Simulation summary

- Pt2Pd3Ni3 (Pmmm), on the lattice of Fe2Pd3Ni3: SevenNet-l3i5 (machine-learned potential) arithmetic mean of the Voigt and Reuss shear moduli 87.44 GPa, Young's modulus (Voigt–Reuss–Hill average) 238.4 GPa, ν (Hill average) 0.363, vL (polycrystal) 5.365 km s⁻¹, polycrystalline shear wave velocity 2.486 km s⁻¹, θD from the mean sound velocity 354.6 K
- NiRh2B (Pnma): r2SCAN+SOC mL(Ni) with spins along the c direction 0.067 μB, nickel orbital moment m_orb for S ∥ a 0.066 μB
- NiPt6VMn (Fmm2): DFT (r2SCAN) (remark: doubtful) formation energy -0.45 eV/atom
- Ge3Ir2S3 (R-3): r2SCAN+rVV10 V/N 18.0 Å^3/atom
- Zn3CdSe4 (Amm2): r2SCAN+rVV10 bulk modulus B0 63 GPa
- BaMg2AsBi (Cm): hybrid DFT (HSE06) computed band gap 1.10 eV
- W24N47Cl (P1), gap: own, wavelength: 1000, thickness: 500: r2SCAN with independent particles and r2SCANh's gap, at long wavelengths static refractive index in the independent-particle approximation 2.91, long-wavelength birefringence in the independent-particle approximation 0.170
- PtNi3Fe2 (C2/m): r2SCAN+SOC spin magnetization 1.40 T
- Al2PdNi2 (P4/mbm): DFT (r2SCAN) electric field gradient Vzz at Ni 2.59 ×10²¹ V/m², ηQ(Ni) 0.66, magnitude of e²qQ/h at the Ni site 10.2 MHz, maximum nickel nuclear quadrupole resonance (NQR) frequency 5.43 MHz, electric field gradient Vzz at Al -2.07 ×10²¹ V/m², ηQ(Al) 0.98
- LiO4Cl (P42/nmc): MACE-MPA-0 (machine-learned potential) (remark: without LO-TO splitting) highest Γ-point phonon frequency 1063 1/cm
- Li2MgSnCl6 (R3): DFT (r2SCAN) VB1–VB2 splitting 1.28 eV
- B-terminated ScB2(11−21) with an Al3Sc(111) overlayer: r2SCAN+rVV10 work of separation 3.35 J m⁻², work of adhesion (lesser of the work of separation and twice the metal surface energy) 3.00 J m⁻², contact angle θ 0 deg, interface distance d_int 1.48 Å